Simulation summary

| Crystal | Space group | Functional | Unit cell volume [Å³] | Number of formula units Z |
|---|---|---|---|---|
| InSn | P4/mmm | PBEsol | 52.22 | 1 |